With PBEsol, we obtain for CdCs2O4Pb in P-1 an energy relative to the P2/m order of -6.195 meV/atom.
With HSE06, we obtain for AgScSe4Sn2 in P1 (remark: doubtful: it includes the strain energy of another functional's geometry) an energy relative to the P2/m order of -37.03 meV/atom.